## triclinic RbTl₂MnI₆ [P1, #1]
r2SCAN+U+rVV10 results
magnetization: 0.11 T
spin polarization at EF: 6 %

## monoclinic VSeCl [C2/m, #12]
r2SCAN+rVV10 results
magnetization: 0.36 T